{"compound": "B20 PdGa", "method": "TM", "unit cell volume (Z = 4) [Å³]": 116.4}
{"compound": "KGaS2 (potassium gallium sulfide)", "space_group": "I-42d", "method": "r2SCAN", "unit cell volume [Å³]": 402.9, "number of formula units Z": 4, "volume per atom [Å³]": 25.18}
{"compound": "Hf-Rh-Au compound Hf2RhAu3", "space_group": "P4mm", "method": "HISS", "unit cell volume (Z = 1) [Å³]": 106.0}
{"compound": "Mg2Ti3B2O4", "space_group": "P-6m2", "method": "HSE06", "unit cell volume [Å³]": 100.1, "number of formula units Z": 1}
{"compound": "ordered SrTe0.8Se0.2", "space_group": "C2/m", "method": "PBEsol", "unit cell volume (20 atoms) [Å³]": 694.7, "volume per atom [Å³]": 34.73}
{"compound": "CaSb (calcium antimonide)", "space_group": "P63/mmc", "method": "r2SCAN", "unit cell volume (4 atoms) [Å³]": 129.7}
{"compound": "Au6AlSi (gold aluminum silicide)", "space_group": "C2/c", "method": "r2SCAN", "unit cell volume (Z = 8) [Å³]": 1161}
{"compound": "Al2PSb", "space_group": "P3m1", "method": "PBEsol", "unit cell volume [Å³]": 98.36, "number of formula units Z": 1}
{"compound": "InAlSb2 (indium aluminum antimonide)", "space_group": "P-4m2", "method": "LDA", "unit cell volume [Å³]": 124.4, "number of formula units Z": 1, "volume per atom [Å³]": 31.10}
{"compound": "NbBeH7", "space_group": "I4/mmm", "method": "r2SCAN", "unit cell volume [Å³]": 352.8, "number of formula units Z": 4}
{"compound": "W6CdSiSe6", "space_group": "P-6", "method": "PBE", "unit cell volume (Z = 1) [Å³]": 282.0}
{"compound": "RbGeClF2", "space_group": "P21/m", "method": "r2SCAN+rVV10", "unit cell volume (Z = 2) [Å³]": 226.5}